Cd3SbBr3 in Pm-3m | GGA-PBEsol | density of states N(E) averaged over approximately EF ± 0.2 eV: 0.173 states/eV per atom
WTe2I in Pmmn | r2SCAN+rVV10 | calculated Eg^SOC: 0.00 eV
K3CrS3 in C2/m | r2SCAN+rVV10 shifted to the HSE06 gap | static refractive index n(0): 2.27 | ε_inf: 5.14 | refractive index n (λ = 589 nm): 1.84 | optical anisotropy Δn in the long-wavelength limit: 0.653 | optical birefringence at 589 nm: 0.179 | direct absorption onset at α = 1 μm⁻¹: 1.20 eV
Cs2Y2USe6 in C2/m | r2SCAN+rVV10 | b-axis hole mass mh,b: 4.4 m_e | hole effective mass along a: 11 m_e
Na2BeB2O5 in C2/c | r²SCAN | ε_inf: 2.40 | ionic dielectric constant: 3.10 | refractive index n: 1.55 | refractive index anisotropy (Δn): 0.101 | below-bandgap Fresnel reflectance: 0.047 | αel: 7.81 Å³ per formula unit
C10H8AgN2O10V4 in P-1 | HSE06 | calculated bandgap Eg for a single spin orientation: 2.54 eV
Lu2NbVO8 in I-4m2 | HSE06+BSE (remark: doubtful) | binding energy of the first direct exciton: 1.587 eV | first bright exciton energy EX: 4.030 eV | 589 nm refractive index with excitonic contributions included: 2.104
BaGaWO5 in C2/c | r2SCAN+U | Neel temperature: 33 K | mean-field ordering temperature: 102 K | Curie–Weiss temperature: 89 K | magnon bandwidth: 103 meV | speed of the fastest magnons: 7.3 km s⁻¹ | spin-wave velocity along the slowest direction: 1.6 km s⁻¹
SrIrCu2 in R-3m | r²SCAN | imaginary part of the interband dielectric function at 3 eV: 10 | imaginary part of the interband dielectric function at 5 eV: 4.2
Co7Al in Fm-3m, isolated Cu solute atom | r²SCAN | Cu solution enthalpy: 0.29 eV | copper solution energy E_sol at saturation: 0.29 eV | V(cell with one Cu solute) − V(pristine cell): -1.3 Å³ | excess of the dissolution enthalpy at saturation over its element-referenced value: 0.00 eV
BeZnSi2As4 in I-4, at 300 K | r²SCAN | κL: 39 W/(m K) | isotope-pure lattice thermal conductivity (LTC): 41 W/(m K) | lattice thermal conductivity at a grain size of 100 nm: 11 W/(m K) | lattice thermal diffusivity: 22 mm²/s | CV per unit volume: 1.77 MJ/(m³ K) | anharmonic linewidth/frequency (heat-capacity-weighted, %): 0.40
Ra2AcUO6 in Fm-3m | r2SCAN+U | magnetic moment: 0.0 μ_B/atom
MnCu14Ge in Amm2 | r²SCAN | heat of formation: 0.0 eV atom⁻¹
ordered Sn0.75Ge0.25Se in Pm | r2SCAN and r2SCAN+rVV10 (remark: signs depend on the cell's orientation) | linear electrooptic coefficient r33 (ionic term): -3.80 pm/V | linear electrooptic coefficient r11 (ionic term): 2.45 pm/V | linear electrooptic coefficient r62 (ionic term): 0.53 pm/V | linear electrooptic coefficient r31 (ionic term): -0.56 pm/V | linear electrooptic coefficient r51 (ionic term): -0.58 pm/V | linear electrooptic coefficient r23 (ionic term): -0.22 pm/V
VO in Pmmn | the RPA on the spins' coupling (on r2SCAN+U's orbitals) | energy of antiparallel relative to parallel spins in the random phase approximation: -376 meV per magnetic atom
Li2Zn3GeP4 in P-42m | r2SCANh | average volume per atom: 17 A^3/atom
Mg4VPt15 in P4/mmm | r²SCAN | electronic DOS at the Fermi energy: 0.84 per eV per atom
Fe2SiS4 in Pnma | r²SCAN | per-atom electron population of the occupied Fe(3d) states: 6.4 | Fe 3d-band center vs. VBM (occupied states): -3.11 eV | per-atom electron population of the occupied Si(3p) states: 2.2 | per-atom electron population of the occupied S(3p) states: 4.8 | S 3p-band center vs. VBM (occupied states): -3.97 eV
BaV2O5(SeO3) in Pnma | r²SCAN | heat of formation: -2.3 eV atom⁻¹
LaPtIn3 in I4mm, ε_biax = +2% in the (001) plane | r2SCAN+D3(BJ)-ATM+SOC | average volume per atom: 25 A^3/atom
Ti2NiSi2 in P4/mbm | WC | density of states N(E) averaged over approximately EF ± 0.2 eV: 0.583 states/eV per atom
LiNpSn2Cl8 in P-1 | r2SCAN+rVV10 | spontaneous magnetization: 0.14 T
CuAg3Si2Se6 in P1, under an applied pressure of 4 GPa | PET-OMat-S (machine-learned potential) | average volume per atom: 22 A^3/atom
AlAs(100) (F-43m) deposited on GaSb(110) (F-43m) | r2SCAN+rVV10 with HSE06 band edges | valence band step from the substrate to the film: -0.90 eV | conduction band step from the substrate to the film: 0.47 eV
zincospiroffite (Zn2Te3O8), O-site N, 8f site at (0.24, 0.52, 0.46) | r2SCAN with HSE06 band edges | charge-state transition level (2+/3+) under the CBM: 3.93 eV
KCu4F8 in C2/m | r²SCAN | shortest Cu–F bond length: 1.95 angstrom | shortest K–F bond length: 2.72 angstrom
Cr7Ge in Pm-3 | GGA-PBEsol | volumetric mass density: 7.883 g cm⁻³ | nearest-neighbor distance averaged over all atoms: 2.309 angstrom | lattice parameter a: 4.514 angstrom | average first-shell bond length around the Cr site: 2.610 angstrom
CsRbHfF4Br2 in P2/m, (2+2) SL | GGA-PBEsol (remark: doubtful) | harmonic average of the effective mass of holes over crystal directions: 4.585 m_e
C13H14BrNO2S2 in P-1 | r2SCAN+rVV10 | Vzz(N): -7.34 ×10²¹ V/m² | EFG asymmetry (N): 0.23 | N quadrupolar coupling magnitude: 3.63 MHz | highest N NQR frequency: 2.93 MHz | Vzz(Br): 75.3 ×10²¹ V/m² | EFG asymmetry (Br): 0.09
Ca2PdF6 in Cmce | r²SCAN | B/G: 2.27 | longitudinal acoustic velocity: 5.75 km s⁻¹ | transverse sound velocity: 3.03 km s⁻¹ | average speed of sound: 3.39 km s⁻¹ | T_Debye: 424 K | minimum lattice thermal conductivity: 1.2 W/(m K)
Pb2Mg2S3Se in R3m | r²SCAN | electron effective mass m*: 0.31 m_e
Nb3B2 in P4/mbm, (211) surface | r²SCAN | workfunction: 3.9 eV [experiment: Nb3B2 (P4/mbm): work function 3.35 eV (extrapolated to 0 K from linear high-temperature dependence)]